PET-OMAD-S+D3(BJ) (machine-learned potential) run on In₉AlGa₂Te₃Se₉ (space group No. 157) finished: unit cell volume = 664.8 Å³, number of atoms in the cell = 24
r²SCAN+U run on GaCr(BO₃)₂ (space group No. 148) finished: unit cell volume (hexagonal axes, Z = 3) = 258.9 Å³
PET-OMat-S (machine-learned potential) run on GePb₂C₂Sn (space group No. 119) finished: unit cell volume = 271.5 Å³, number of atoms in the cell = 12
r2SCAN run on Ca3NpO6 (space group R-3) finished: unit cell volume (hexagonal axes) = 903.6 Å³, number of formula units Z = 6
PBEsol run on HgBe2ZnS2Se2 (space group Cmm2) finished: unit cell volume (16 atoms) = 308.8 Å³, volume per atom = 19.30 Å³
PBEsol run on CrWN₂ (space group No. 187) finished: unit cell volume (Z = 1) = 36.46 Å³
PBEsol run on Cu2GaAlOSe3 (space group P1) finished: unit cell volume = 145.9 Å³, number of atoms in the cell = 8, volume per atom = 18.23 Å³
LDA run on hcp Ru (space group No. 194) finished: unit cell volume (2 atoms) = 26.17 Å³
LDA run on Sc₂CuRu (space group No. 123) finished: unit cell volume = 62.23 Å³, number of formula units Z = 1, volume per atom = 15.56 Å³
r²SCAN+rVV10 run on α-Bi₄(P₂Se₆)₃ finished: unit cell volume = 1505 Å³, number of atoms in the cell = 56
MACE-MPA-0 (machine-learned potential) run on Zn₁₂SeSTe₁₀ (space group No. 1) finished: unit cell volume = 681.5 Å³, number of formula units Z = 1
PET-OMAD-S (machine-learned potential) run on Hf2Pb (space group I4/mcm) finished: unit cell volume (Z = 4) = 272.3 Å³
r2SCAN run on Na₂SnZrSe₄ (space group No. 10) finished: unit cell volume = 199.4 Å³, number of atoms in the cell = 8
HSE06 run on NiB₂ (space group No. 59) finished: unit cell volume = 46.57 Å³, number of formula units Z = 2
PBEsol run on Sr2TiSnO6 (space group P4/mmm) finished: unit cell volume = 126.0 Å³, number of formula units Z = 1, volume per atom = 12.60 Å³
r²SCAN+D3(BJ) run on Li₂CdSiSe₂Te₂ (space group No. 42) finished: unit cell volume = 845.4 Å³, number of formula units Z = 4, volume per atom = 26.42 Å³